First-principles data

| Crystal | Space group | Case | Method | Remark | Result |
|---|---|---|---|---|---|
| AgS2O6F2 | P21/c | (100) surface, ending in O over SO, from the bulk band edges | DFT-HSE06 | - | surface electron affinity 7.7 eV |
| Ca2Hf3O8 | C2/m | +0.75% shear strain between [100] and [010] | DFT-PBEsol | - | lowest optical phonon at the zone centre (negative if imaginary) 86.15 cm⁻¹; mean electronic relative permittivity 3.903; long-wavelength refractive index (mean over directions) 1.976 |
| scandium magnesium carbide Sc3MgC | Pm-3m, no. 221 | - | DFT-r2SCAN | - | electrons per atom (filled shells, Sc 3d) 1.8; band centre from the Fermi level (filled shells, Sc 3d) -1.34 eV; electrons per atom (filled shells, C 2p) 3.6; band centre from the Fermi level (filled shells, C 2p) -2.31 eV |
| intermetallic CaMg4In5 | P4/mmm, no. 123 | - | DFT-r2SCAN | - | width of hyperbolic range 0.00 eV; mean interband ε2 from 800 to 2500 nm 47 |
| BaGeSe2 | Pmc21, no. 26 | - | r²SCAN+rVV10 | - | hole mass (along a) 0.44 m_e; hole mass (along c) 1.1 m_e; hole mass (along b) 1.7 m_e |
| intermetallic Sc2HfGa | P4/mmm, no. 123 | - | DFT-r2SCAN | - | wavelength (dip in reflectance) 430 nm; reflectance (dip in reflectance) 45 % |
| Ni6V2O9 | P-1 | - | DFT-HSE06 | - | largest atomic moment 1.69 μB; magnetisation 0.00 T; lead of parallel spins over the best other order -52 meV per magnetic atom |
| intermetallic SrY2In2 | P4/mbm, no. 127 | - | DFT-r2SCAN | - | elastic constant (C11) 85.9 GPa; elastic constant (C12) 23.4 GPa; elastic constant (C13) 36.4 GPa; elastic constant (C33) 59.1 GPa; elastic constant (C44) 33.2 GPa; elastic constant (C66) 36.9 GPa |
| KTlGa2Br8 | R-3 | - | r²SCAN+rVV10 | - | distance to the next valence band 0.00 eV |
| lanthanum lead arsenide La5Pb3As | P63/mcm, no. 193 | - | DFT-r2SCAN | - | reflectance (450 nm) 41 %; reflectance (550 nm) 47 %; reflectance (633 nm) 46 %; reflectance (650 nm) 45 % |
| BaSr2GaO4F | I4/mcm, no. 140 | at 300 K | DFT-r2SCAN | - | frequency below which heat is carried (50%) 59 cm-1; frequency below which heat is carried (90%) 216 cm-1 |
| Sc6RuRh5 | Cmmm | - | DFT-r2SCAN | - | formation energy -1.0 eV/atom |
| trigonal Ta2C(10-10)/rock-salt HoN(100) stack | - | - | r²SCAN+rVV10 | this method failed a lab check: work of separation | work of separation 2.27 J/m² |
| NbPd14Zn | P4/mmm | - | DFT-r2SCAN | - | unscreened plasma energy of free electrons 3.99 eV; least unscreened plasma energy over polarisations 3.57 eV; lowest plasmon 8.29 eV; plasmonic quality −ε1/ε2 at 633 nm 0.58; sunlight absorbed by an opaque piece 30 %; daylight through a 10 nm film 17 % |
| film of Mo3Ga on HfO2 | - | - | r²SCAN with HSE06 band edges | a learned potential made the glass; doubtful | hole barrier 3.877 eV |
| Zn2GeSiP4 | I-4, no. 82 | - | DFT-r2SCAN | - | nearest neighbours (Si–P) 2.26 Å; nearest neighbours (Ge–P) 2.33 Å; nearest neighbours (Zn–P) 2.36 Å |
| beta-Ga2O3 | C2/m, no. 12 | F_O-Ca_Ga pair | DFT-r2SCAN | - | lowest energy found relative to the nearest pair (charge 0, 3.53 Å apart) 0.45 eV; lowest energy found relative to the nearest pair (charge 0, 3.65 Å apart) 0.56 eV; lowest energy found relative to the nearest pair (charge 0, 4.4 Å apart) 0.55 eV |
| platinum boride Pt2B | P63/mmc, no. 194 | +2.25% biaxial strain in the (0001) plane | PET-OMat-S (machine-learned potential) | - | energy relative to the unstrained cell 9.136 meV/atom; mean in-plane stress, positive in tension 5.109 GPa |
| Sc3Te2Se2(001) surface | C2/m, no. 12 | 13.6 Å film | DFT-PBEsol | - | work function 4.5 eV |
| palladium copper antimonide Pd5Cu2Sb | Fmmm, no. 69 | neutral Sb_Pd defect (site 2 of 3), 32-atom cell | DFT-PBEsol | - | density of states within about 0.4 eV of the Fermi level 0.485 states/eV per atom |
| arsenic-tellurium-selenium glass (19 at.% As, 59 at.% Te and 22 at.% Se) | - | - | r²SCAN with HSE06's shift | - | refractive index at 1550 nm 4.166 |
| rubidium silver thorium oxide Rb2Ag2ThO4 | C2/m, no. 12 | - | DFT-PBEsol | - | electron effective mass 0.59 m_e |
| amorphous TiO2 | - | interstitial C, mean over sites | DFT-r2SCAN | the same calculation in HSE06 failed its lab check; a learned potential made the glass | transition level above valence band (+4/+3) 2.75 eV; transition level above valence band (+3/+2) 2.09 eV |
| KNaSmTaO5 | P4/nmm, no. 129 | - | DFT-r2SCAN | - | electron Frohlich coupling 3.80; electron polaron binding 201 meV; electron polaron mass 2.2 m_e; hole Frohlich coupling 6.09; mean longitudinal polar phonon 51 meV |